First-principles data

Formula & Space group & System & Theory & Remark & Result & observed \\
\hline
GaInSe$_3$ & P6$_1$, hexagonal & temperature: 300 & r2SCAN+rVV10 & - & κ$_L$ along c at 300 K (r2SCAN-BTE) 1.97 W/mK & - \\
Ti$_5$Ru$_6$W & Cmmm, orthorhombic & on the lattice of WRu6Al5 & HSE06 & - & theoretical E$_g$ 0.00 eV & - \\
Fd-3m ZnAl2S4(100) on Ia-3 In2O3(100) & - & - & r2SCAN+rVV10 & - & closest atomic contact across the interface 1.77 angstrom & - \\
MgZrPd2 & P63/mmc & - & r2SCAN & - & DOS within ~0.2 eV of E$_F$ 0.604 states/eV per atom; polycrystalline shear modulus in the Voigt-Reuss-Hill approximation 38.38 GPa; polycrystalline Young's modulus (Hill) 104.7 GPa; C11 180.7 GPa; C12 96.79 GPa; C13 99.35 GPa & - \\
ScTi3O6 & C2/m & - & r2SCAN+U & - & density 4.08 g cm⁻³; E$_{hull}$ (compound itself excluded from the hull) 27 meV atom⁻¹ & - \\
amorphous Si76Mg17Ti7 oxide & - & - & r2SCAN & a learned potential made the glass & theoretical gap with tail states 3.348 eV & - \\
GaCuP$_2$Se$_6$ & P$\bar{3}$1c, trigonal & on the lattice of AgGaP2Se6 & HSE06+D3 & - & mean nearest-neighbour distance 2.296 angstrom; average nearest-neighbor distance at the 6-coordinate Cu site 2.739 angstrom & - \\
Al$_2$NiLa$_6$ & P$\bar{6}$2m, hexagonal & - & r2SCAN & - & free-carrier plasma energy without interband screening 2.34 eV; unscreened plasma energy (minimum over polarisation directions) 1.89 eV; energy of the lowest-lying plasmon 11.45 eV; −ε$_1$/ε$_2$ at 633 nm 0.63; solar energy absorption of an opaque layer 32 %; VLT (10 nm film) 23 % & - \\
Dy$_2$O$_3$ (110) on Te (10$\bar{1}$0) & - & - & r2SCAN+rVV10 with HSE06 band edges & 4f levels left out & E$_v$(Dy$_2$O$_3$) - E$_v$(Te) -2.42 eV; E$_c$(Dy$_2$O$_3$) - E$_c$(Te) 2.66 eV & - \\
GaIn$_2$PSb$_2$(100) & I$\bar{4}$m2, tetragonal & 10.9 Å film & HSE06 & - & theoretical E$_g$ 1.02 eV & - \\
D024 Pd$_3$Hf & P6$_3$/mmc, hexagonal & - & r2SCAN & - & average interband contribution to Im(ε) in the 800–2500 nm range 12 & - \\
SnPt$_2$Sc$_2$ & P4/mbm, tetragonal & - & r2SCAN & - & L* 80; CIELAB red-green coordinate a* 1; CIE b* 6; CIELAB chroma 6 & - \\
C$_{28}$H$_{22}$Ag$_2$Cl$_2$O$_8$ & P$\bar{1}$, triclinic & - & r2SCAN+rVV10 & - & energy above the ground-state hull 490 meV atom⁻¹; atomization energy per atom 4.83 eV/atom; density 2.09 g cm⁻³ & - \\
C$_{10}$H$_{12}$N$_2$ & P2$_1$/c, monoclinic & at 1.5 GPa & CAM-B3LYP & - & theoretical E$_g$ 7.86 eV & - \\
Na5Sn2 & R-3m & - & r2SCAN & - & shear modulus 12 GPa; Young's modulus 29 GPa & - \\
VTiO$_3$ & R$\bar{3}$, rhombohedral & - & r2SCAN+U & - & ΔH$_f$ -2.90 eV/atom & - \\
Cd$_2$B$_2$O$_5$ & P$\bar{1}$, triclinic & - & r2SCAN & - & 44 component of the elastic stiffness tensor in Voigt notation 39.9 GPa; 55 component of the elastic stiffness tensor in Voigt notation 32.6 GPa; 66 component of the elastic stiffness tensor in Voigt notation 32.6 GPa; 14 component of the elastic stiffness tensor in Voigt notation -5.8 GPa; 15 component of the elastic stiffness tensor in Voigt notation 8.2 GPa; 16 component of the elastic stiffness tensor in Voigt notation -7.8 GPa & - \\
SnCdAsSb & Cc, monoclinic & - & PET-MAD-S 1.6+D3(BJ) (machine-learned potential) & - & bulk modulus K 49 GPa & - \\
In$_x$Ga$_{1-x}$As (x = 0.625)/In$_x$Al$_{1-x}$P (x = 0.5625) heterojunction on a (110) InP substrate & - & - & HSE06 + spin-orbit coupling & - & E$_c$(In$_{0.5625}$Al$_{0.4375}$P) - E$_c$(In$_{0.625}$Ga$_{0.375}$As) 0.669 eV; E$_v$(In$_{0.625}$Ga$_{0.375}$As) - E$_v$(In$_{0.5625}$Al$_{0.4375}$P) 0.588 eV; theoretical bandgap of In$_{0.625}$Ga$_{0.375}$As 0.553 eV; theoretical bandgap of In$_{0.5625}$Al$_{0.4375}$P 1.809 eV & - \\
GaIn$_2$La$_9$ & P4/mmm, tetragonal & - & r2SCAN & - & density of electronic states at ε$_F$ 1.27 per eV per atom & - \\
P4/nmm Ta2Se(001) on Fm-3m PbS(100) & - & - & r2SCAN+rVV10 & - & closest atomic contact across the interface 3.35 angstrom & - \\
IrRhCr$_4$ & F$\bar{4}$3m, cubic & - & r2SCAN & - & L* 85; CIELAB red-green coordinate a* 0.00; CIE b* -2; CIELAB chroma 2 & - \\
Li2Cu3(SeO3)2(SeO4)2 & C2/c & at 600 K & r2SCAN & - & phononic part of the thermal conductivity for heat flow along the crystallographic a axis 1.2 W/mK; lattice thermal conductivity along the b axis 1.4 W/mK; lattice thermal conductivity along the c axis 0.92 W/mK & - \\
In$_2$S$_3$ & I4$_1$md, tetragonal & - & r2SCAN & - & high-frequency dielectric constant 4.44 & In2S3 (I41/amd): electronic permittivity 6.5 \\